1. Sr2Ti2As2OF2 [No. 139]: DFT (r2SCAN) magnetic moment per formula unit 0.00 μB
2. TaCo2Ir [No. 139]: DFT (r2SCAN) total spin moment 0.00 μB per formula unit
3. ScIr3B4 [No. 176]: DFT (PBE) total spin moment 0.00 μB per formula unit
4. Ru2CoPt4Cu [No. 123]: DFT (r2SCAN) (remark: another spin order may be lower) net moment per formula unit 6.26 μB
5. Rb2PtH6 [No. 225]: DFT (r2SCAN) magnetic moment 0.00 μB/formula unit
6. Rh3Ga [No. 225]: DFT (r2SCAN) (remark: another spin order may be lower) magnetic moment 2.16 μB/formula unit
7. PaAu2Pb [Fm-3m]: DFT (r2SCAN) net magnetic moment 0.00 μB/formula unit
8. KPt2ScS6 [No. 162]: r2SCAN+rVV10 magnetic moment 0.00 μB per formula unit
9. CuNiPdO4 [No. 74]: r2SCAN+U net magnetisation 0.00 μB per formula unit
10. MnNiP [P-62m]: DFT (PBEsol) (remark: other calculations of this phase find no net moment) net moment 2.30 μB/formula unit
11. Lu2BeC2 [No. 139]: DFT (r2SCAN) magnetic moment 0.00 μB/formula unit
12. BaNi2Si [No. 59]: DFT (r2SCAN) net magnetic moment 0.00 μB per formula unit
13. Ba2TiRuO6 [No. 123]: WC net moment per formula unit 0.01 μB
14. Zn20Si20AsN39 [P1]: DFT (r2SCAN) total spin moment 0.00 μB/formula unit
15. K2CoF4 [No. 139]: r2SCAN+U net magnetisation 3.00 μB per formula unit
16. HgCrO2 [No. 62]: DFT (r2SCAN) net magnetic moment 0.00 μB per formula unit